Simulation summary

trigonal Nb3CrGa2C2 in P3m1, #156 by r2SCAN meta-GGA → electrons per atom (filled shells, Ga 4p) 2.1, band centre from the Fermi level (filled shells, Ga 4p) -3.02 eV, electrons per atom (filled shells, C 2p) 3.2, band centre from the Fermi level (filled shells, C 2p) -4.65 eV
tetragonal Ti3Fe2Be in P4/mmm, #123 by r2SCAN meta-GGA → electrons per atom (filled shells, Ti 3d) 2.9, band centre from the Fermi level (filled shells, Ti 3d) -2.25 eV, electrons per atom (filled shells, Fe 3d) 6.9, band centre from the Fermi level (filled shells, Fe 3d) -2.13 eV
monoclinic Sc4Fe2Ga5 in P2/m, #10 by r2SCAN meta-GGA → electrons per atom (filled shells, Ga 4p) 2.3, band centre from the Fermi level (filled shells, Ga 4p) -2.80 eV
γ-eucryptite (LiAlSiO4) by r2SCAN meta-GGA → electrons per atom (filled shells, Al 3p) 0.7, band centre from the valence band top (filled shells, Al 3p) -3.41 eV, electrons per atom (filled shells, Si 3p) 0.9, band centre from the valence band top (filled shells, Si 3p) -3.88 eV, electrons per atom (filled shells, O 2p) 5.2, band centre from the valence band top (filled shells, O 2p) -2.25 eV
Pd5InBi in P4/mmm by r2SCAN meta-GGA → electrons per atom (filled shells, Pd 4d) 9.4, band centre from the Fermi level (filled shells, Pd 4d) -2.84 eV, electrons per atom (filled shells, In 5s) 1.2, band centre from the Fermi level (filled shells, In 5s) -6.15 eV, electrons per atom (filled shells, In 5p) 1.9, band centre from the Fermi level (filled shells, In 5p) -3.86 eV
orthorhombic Ca3B2N4 in Pnnm, #58 by r2SCAN meta-GGA → electrons per atom (filled shells, B 2p) 1.5, band centre from the valence band top (filled shells, B 2p) -3.17 eV, electrons per atom (filled shells, N 2p) 4.5, band centre from the valence band top (filled shells, N 2p) -2.38 eV
rhombohedral LiTlSn2I6 in R3, #146 by r2SCAN+rVV10 → electrons per atom (filled shells, I 5p) 5.3, band centre from the valence band top (filled shells, I 5p) -2.43 eV
Ba3CaGa3 in P63/mmc by r2SCAN meta-GGA → electrons per atom (filled shells, Ba 5p) 5.9, band centre from the Fermi level (filled shells, Ba 5p) -14.00 eV, electrons per atom (filled shells, Ga 4s) 1.4, band centre from the Fermi level (filled shells, Ga 4s) -5.68 eV, electrons per atom (filled shells, Ga 4p) 3.0, band centre from the Fermi level (filled shells, Ga 4p) -1.39 eV
triclinic C30H32N4O2S2 in P-1, #2 by r2SCAN+rVV10 → electrons per atom (filled shells, N 2p) 3.6, band centre from the valence band top (filled shells, N 2p) -5.05 eV, electrons per atom (filled shells, S 3p) 4.4, band centre from the valence band top (filled shells, S 3p) -1.24 eV
monoclinic Y2Ni2GaAl in Pm, #6 by r2SCAN meta-GGA → electrons per atom (filled shells, Ga 4p) 2.4, band centre from the Fermi level (filled shells, Ga 4p) -2.58 eV, electrons per atom (filled shells, Al 3p) 2.3, band centre from the Fermi level (filled shells, Al 3p) -2.65 eV
cubic MnRhPdZn in F-43m, #216 by r2SCAN meta-GGA → electrons per atom (filled shells, Mn 3d) 5.5, band centre from the Fermi level (filled shells, Mn 3d) -2.96 eV, electrons per atom (filled shells, Rh 4d) 8.7, band centre from the Fermi level (filled shells, Rh 4d) -2.21 eV, electrons per atom (filled shells, Pd 4d) 9.5, band centre from the Fermi level (filled shells, Pd 4d) -3.34 eV
Ho3Co4Ge13 in Pm-3n by r2SCAN meta-GGA → electrons per atom (filled shells, Ge 4p) 2.6, band centre from the Fermi level (filled shells, Ge 4p) -3.76 eV
monoclinic Sr2RhAs in P21/m, #11 by r2SCAN+rVV10 → electrons per atom (filled shells, Rh 4d) 8.9, band centre from the Fermi level (filled shells, Rh 4d) -1.90 eV, electrons per atom (filled shells, As 4s) 1.7, band centre from the Fermi level (filled shells, As 4s) -11.03 eV, electrons per atom (filled shells, As 4p) 4.4, band centre from the Fermi level (filled shells, As 4p) -3.03 eV
hexagonal ZrTi6Bi6 in P6/mmm, #191 by r2SCAN meta-GGA → electrons per atom (filled shells, Zr 4d) 3.2, band centre from the Fermi level (filled shells, Zr 4d) -2.07 eV, electrons per atom (filled shells, Ti 3d) 3.1, band centre from the Fermi level (filled shells, Ti 3d) -1.71 eV, electrons per atom (filled shells, Bi 6s) 1.7, band centre from the Fermi level (filled shells, Bi 6s) -11.85 eV
WRh2Pt2 in C2/m by r2SCAN meta-GGA → electrons per atom (filled shells, W 5d) 4.8, band centre from the Fermi level (filled shells, W 5d) -3.35 eV, electrons per atom (filled shells, Rh 4d) 8.2, band centre from the Fermi level (filled shells, Rh 4d) -2.95 eV, electrons per atom (filled shells, Pt 5d) 8.8, band centre from the Fermi level (filled shells, Pt 5d) -4.00 eV
rhombohedral Na2GaPuBr6 in R3, #146 by r2SCAN+U → electrons per atom (filled shells, Br 4p) 5.4, band centre from the valence band top (filled shells, Br 4p) -2.16 eV
orthorhombic In3Te in Pmmn, #59 by r2SCAN+rVV10 → electrons per atom (filled shells, In 5s) 1.4, band centre from the Fermi level (filled shells, In 5s) -4.44 eV, electrons per atom (filled shells, In 5p) 1.5, electrons per atom (filled shells, Te 5s) 1.8, band centre from the Fermi level (filled shells, Te 5s) -11.19 eV, electrons per atom (filled shells, Te 5p) 4.2
tetragonal Zr2Pd2GaBi in I-42d, #122 by r2SCAN meta-GGA → electrons per atom (filled shells, Zr 4d) 2.9, band centre from the valence band top (filled shells, Zr 4d) -2.07 eV, electrons per atom (filled shells, Pd 4d) 9.1, band centre from the valence band top (filled shells, Pd 4d) -3.90 eV, electrons per atom (filled shells, Ga 4s) 1.2, band centre from the valence band top (filled shells, Ga 4s) -6.13 eV
monoclinic InSbF4 in P21/c, #14 by r2SCAN+rVV10 → electrons per atom (filled shells, In 5s) 1.8, band centre from the valence band top (filled shells, In 5s) -1.49 eV, electrons per atom (filled shells, In 5p) 0.6, band centre from the valence band top (filled shells, In 5p) -3.69 eV, electrons per atom (filled shells, Sb 5s) 1.6, band centre from the valence band top (filled shells, Sb 5s) -6.58 eV
monoclinic CH5ClN6 in P21/c, #14 by r2SCAN+rVV10 → electrons per atom (filled shells, Cl 3p) 5.7, band centre from the valence band top (filled shells, Cl 3p) -0.76 eV
monoclinic C18H16N2S2 in P21/c, #14 by r2SCAN+rVV10 → electrons per atom (filled shells, C 2p) 2.8, band centre from the valence band top (filled shells, C 2p) -4.94 eV, electrons per atom (filled shells, H 1s) 0.7, band centre from the valence band top (filled shells, H 1s) -5.91 eV, electrons per atom (filled shells, N 2p) 3.6, band centre from the valence band top (filled shells, N 2p) -3.50 eV
LaRuIn in Pnma by r2SCAN meta-GGA → electrons per atom (filled shells, In 5s) 1.1, band centre from the Fermi level (filled shells, In 5s) -5.88 eV, electrons per atom (filled shells, In 5p) 1.9, band centre from the Fermi level (filled shells, In 5p) -2.61 eV
La2YCu9 in R-3m by r2SCAN meta-GGA → electrons per atom (filled shells, La 5d) 2.7, band centre from the Fermi level (filled shells, La 5d) -2.43 eV, electrons per atom (filled shells, La 4f) 0.2, band centre from the Fermi level (filled shells, La 4f) -1.93 eV, electrons per atom (filled shells, Y 4d) 2.1, band centre from the Fermi level (filled shells, Y 4d) -2.61 eV
La2CoGa6 in Fm-3m by r2SCAN meta-GGA → electrons per atom (filled shells, Ga 4s) 1.1, band centre from the Fermi level (filled shells, Ga 4s) -6.03 eV, electrons per atom (filled shells, Ga 4p) 2.0, band centre from the Fermi level (filled shells, Ga 4p) -2.94 eV